DFT results

| crystal | symmetry | functional | remark | result |
|---|---|---|---|---|
| cubic Zn4TeSe3 | P-43m | HSE06+D3 | - | magnetic moment 0.00 μB per formula unit |
| rhombohedral NbMoS4 | R3m | rev-vdW-DF2 | - | total spin moment 0.00 μB/formula unit |
| cubic VFeSb | F-43m | r²SCAN | - | total spin moment 0.00 μB/formula unit |
| rhombohedral Mn2InO4 | R3m | r²SCAN+U | - | total spin moment per formula unit 0.00 μB |
| cubic W6CoIr | Pm-3 | DFT-LDA | another spin order may be lower | magnetic moment 0.88 μB/formula unit |
| SnMoO4 | I41md | r²SCAN | not the ground state | total magnetic moment 2.00 μB per formula unit |
| trigonal CaU2O6 | P-3m1 | r²SCAN | the magnetic order is undecided | total magnetic moment 2.00 μB/formula unit |
| Y2AlN | Cmcm | r²SCAN | - | magnetic moment 0.58 μB/formula unit |
| tetragonal TiFePd2 | I4/mmm | r²SCAN-L | another spin order may be lower | magnetic moment 2.34 μB per formula unit |
| monoclinic WCo3B4 | Pm | r²SCAN | - | magnetic moment 0.00 μB/formula unit |
| RbH | Pm-3m | r²SCAN | - | magnetic moment 0.00 μB per formula unit |
| rhombohedral ZrTa2Mn9 | R-3m | r²SCAN | - | magnetic moment 0.00 μB per formula unit |
| cubic In2MnZnF6 | Fm-3m | r²SCAN+rVV10 | other calculations of this phase find no net moment | total magnetic moment 5.0 μB per formula unit |
| CuAlSnS4 | I-4 | r²SCAN | - | net magnetic moment 0.00 μB per formula unit |
| Sc2TiB5 | Cmcm | r²SCAN | - | total magnetic moment 0.00 μB per formula unit |
| tetragonal CsNaGa2Te4 | I422 | HSEsol | - | magnetic moment 0.00 μB per formula unit |
| half-Heusler MnNiAs | - | GGA-PBE | - | magnetic moment 4.00 μB/formula unit |
| orthorhombic Nd(OH)3·H2O | Pnma | r²SCAN+rVV10 | 4f moments left out | net magnetic moment 0.00 μB per formula unit |
| rhombohedral Pt2S3 | R-3m | r²SCAN+rVV10 | - | magnetic moment per formula unit 0.00 μB |
| orthorhombic KTiSSe | Pmm2 | GGA-PBE | another spin order may be lower | magnetic moment 1.00 μB per formula unit |
| monoclinic NpCuSe2 | P21/c | LDA+SOC | - | net magnetic moment 3.54 μB/formula unit |
| LiBe2AlGe4S8Cl8 | Cc | r²SCAN | - | magnetic moment 0.00 μB per formula unit |
| vacancy-ordered double perovskite Cs2HfCl6 | - | r²SCAN | - | total magnetic moment 0.00 μB per formula unit |
| monoclinic Na3FeO4 | C2/m | r²SCAN+U | the magnetic order is undecided | net magnetic moment 3.31 μB per formula unit |